Simulation summary

Calculations on Zr3SBr7 in P3m1, trigonal with r²SCAN+rVV10 shifted to the HSE06 gap yield a static refractive index n(0) of 2.42, an ε_inf of 5.87, a refractive index at 589 nm of 2.48, a long-wavelength birefringence of 0.364, a 589 nm birefringence of 0.377 and a direct optical absorption onset E_onset at 1 μm⁻¹ of 1.48 eV.
With r²SCAN shifted to the HSE06 gap, we obtain for NaBa4F10 in C2/m, monoclinic a static refractive index n(0) of 1.50, an ε_inf of 2.24, a refractive index at 589 nm of 1.51, a long-wavelength birefringence of 0.092, a 589 nm birefringence of 0.111 and a νd of 42.
Calculations on Ca2NbN3 in C2/c with r²SCAN shifted to the HSE06 gap yield a static refractive index n(0) of 2.44, an ε_inf of 5.98, a refractive index at 589 nm of 2.64, a long-wavelength birefringence of 0.209, a 589 nm birefringence of 0.336 and a direct optical absorption onset E_onset at 1 μm⁻¹ of 2.58 eV.
Calculations on C30H22Cl6N6Pd in P-1 with r²SCAN+rVV10 shifted to the HSE06 gap yield a static refractive index n(0) of 1.98, an ε_inf of 3.93, a refractive index at 589 nm of 2.27, a long-wavelength birefringence of 0.489, a 589 nm birefringence of 1.054 and a direct optical absorption onset E_onset at 1 μm⁻¹ of 2.47 eV.
With r²SCAN+rVV10 shifted to the HSE06 gap, we obtain for Ba2ZnP2 in Cmc2_1, orthorhombic a static refractive index n(0) of 2.93, an ε_inf of 8.58, a refractive index at 589 nm of 3.35, a long-wavelength birefringence of 0.147, a 589 nm birefringence of 0.143 and a direct optical absorption onset E_onset at 1 μm⁻¹ of 1.45 eV.
Calculations on Cs2Gd2SeS3 in P3m1, trigonal with r²SCAN+rVV10 shifted to the HSE06 gap yield a static refractive index n(0) of 2.23, an ε_inf of 4.99, a refractive index at 589 nm of 2.36, a long-wavelength birefringence of 0.068, a 589 nm birefringence of 0.094 and a direct optical absorption onset E_onset at 1 μm⁻¹ of 3.30 eV.
Calculations on Li4YOsO6 in C2 with r²SCAN shifted to the HSE06 gap yield a static refractive index n(0) of 2.02, an ε_inf of 4.07, a refractive index at 589 nm of 2.09, a long-wavelength birefringence of 0.070, a 589 nm birefringence of 0.077 and a νd of 16.
Calculations on NiTi2O5 in C2/c, monoclinic with r²SCAN+U shifted to the HSE06 gap yield a static refractive index n(0) of 2.28, an ε_inf of 5.19, a refractive index at 589 nm of 2.37, a long-wavelength birefringence of 0.087, a 589 nm birefringence of 0.097 and a νd of 20.
With r²SCAN+rVV10 shifted to the HSE06 gap, we obtain for BaAs2F8 in C2/m, monoclinic a static refractive index n(0) of 1.62, an ε_inf of 2.62, a refractive index at 589 nm of 1.64, a long-wavelength birefringence of 0.096, a 589 nm birefringence of 0.103 and a νd of 52.
With r²SCAN+U shifted to the HSE06 gap, we obtain for orthorhombic ilvaite (CaFe3Si2O8(OH)) a static refractive index n(0) of 2.02, an ε_inf of 4.09, a long-wavelength birefringence of 0.486, a 589 nm birefringence of 1.500, a direct optical absorption onset E_onset at 1 μm⁻¹ of 1.61 eV and a calculated E_onset − Eg of 0.00 eV. Measurements on it find a refractive index of 1.87 (ilvaite, at 589 nm, middle principal value).
Calculations on Rb2CaPaTe4 in P2/m, monoclinic with r²SCAN+rVV10 shifted to the HSE06 gap yield a static refractive index n(0) of 2.26, an ε_inf of 5.11, a refractive index at 589 nm of 2.42, a long-wavelength birefringence of 0.124, a 589 nm birefringence of 0.208 and a direct optical absorption onset E_onset at 1 μm⁻¹ of 3.22 eV.
With r²SCAN+U shifted to the HSE06 gap, we obtain for NiPdUO6 in P4_2nm, tetragonal a static refractive index n(0) of 2.66, an ε_inf of 7.09, a refractive index at 589 nm of 2.97, a long-wavelength birefringence of 0.086, a 589 nm birefringence of 0.018 and a direct optical absorption onset E_onset at 1 μm⁻¹ of 2.46 eV.
With r²SCAN shifted to the HSE06 gap + spin-orbit coupling, we obtain for TlCaTeBr in R3m a static refractive index n(0) of 2.44, an ε_inf of 5.97, a refractive index at 589 nm of 2.69, a long-wavelength birefringence of 0.013, a 589 nm birefringence of 0.016 and a direct optical absorption onset E_onset at 1 μm⁻¹ of 2.80 eV.
With r²SCAN shifted to the HSE06 gap, we obtain for VO2F (vanadium dioxyfluoride) in P1, triclinic a static refractive index n(0) of 2.25, an ε_inf of 5.05, a refractive index at 589 nm of 2.38, a long-wavelength birefringence of 0.415, a 589 nm birefringence of 0.481 and a νd of 12.
Calculations on Cs4NpCl7 in C2/m with r²SCAN+rVV10 shifted to the HSE06 gap yield a static refractive index n(0) of 1.60, an ε_inf of 2.57, a refractive index at 589 nm of 1.62, a long-wavelength birefringence of 0.022, a 589 nm birefringence of 0.025 and a νd of 45.
Calculations on Hg2(HF2)F3 in Cmcm, orthorhombic with r²SCAN shifted to the HSE06 gap yield a static refractive index n(0) of 1.55, an ε_inf of 2.42, a refractive index at 589 nm of 1.59, a long-wavelength birefringence of 0.066, a 589 nm birefringence of 0.080 and a νd of 24.
Calculations on Pb2CrUO6 in C2/m, monoclinic with r²SCAN+U shifted to the HSE06 gap yield a static refractive index n(0) of 2.45, an ε_inf of 5.98, a refractive index at 589 nm of 2.55, a long-wavelength birefringence of 0.052, a 589 nm birefringence of 0.065 and a νd of 18.
Calculations on LaPuBr6 in R-3, rhombohedral with r²SCAN+rVV10 shifted to the HSE06 gap yield a static refractive index n(0) of 1.82, an ε_inf of 3.32, a refractive index at 589 nm of 1.85, a long-wavelength birefringence of 0.003, a 589 nm birefringence of 0.003 and a νd of 37.
Calculations on C5H6N2O2S in P-1, triclinic with r²SCAN+rVV10 shifted to the HSE06 gap yield a static refractive index n(0) of 1.79, an ε_inf of 3.22, a refractive index at 589 nm of 1.85, a long-wavelength birefringence of 0.458, a 589 nm birefringence of 0.529 and a νd of 20.
With r²SCAN+rVV10 shifted to the HSE06 gap, we obtain for C11H9F2NO2 in P-1, triclinic a static refractive index n(0) of 1.80, an ε_inf of 3.24, a refractive index at 589 nm of 1.88, a long-wavelength birefringence of 0.557, a 589 nm birefringence of 0.684 and a νd of 12.
Calculations on Cs2NaErBr6 in Fm-3m with r²SCAN+rVV10 shifted to the HSE06 gap (remark: 4f levels left out) yield a static refractive index n(0) of 1.76, an ε_inf of 3.10, a refractive index at 589 nm of 1.79, a νd of 34, a direct optical absorption onset E_onset at 1 μm⁻¹ of 5.81 eV and a calculated E_onset − Eg of 0.19 eV.
With r²SCAN+rVV10 shifted to the HSE06 gap, we obtain for rock-salt PbTe in Fm-3m a static refractive index n(0) of 4.70, an ε_inf of 22.1, a refractive index at 589 nm of 8.18, a direct optical absorption onset E_onset at 1 μm⁻¹ of 1.37 eV, a calculated E_onset − Eg of 0.22 eV and a direct optical absorption onset E_onset at 10 μm⁻¹ of 1.67 eV. As measured, it has a refractive index of 5.7 (rock salt, 300 K) and an electronic permittivity of 32.8.
Calculations on Sr6YMn(BO3)6 in P-1 with r²SCAN+U shifted to the HSE06 gap yield a static refractive index n(0) of 1.74, an ε_inf of 3.02, a refractive index at 589 nm of 1.76, a long-wavelength birefringence of 0.062, a 589 nm birefringence of 0.076 and a νd of 41.
Calculations on elpasolite Cs2LiEuCl6 with r²SCAN+rVV10 shifted to the HSE06 gap yield a static refractive index n(0) of 1.74, an ε_inf of 3.02, a refractive index at 589 nm of 1.83, a direct optical absorption onset E_onset at 1 μm⁻¹ of 2.43 eV, a calculated E_onset − Eg of 0.10 eV and a direct optical absorption onset E_onset at 10 μm⁻¹ of 2.61 eV.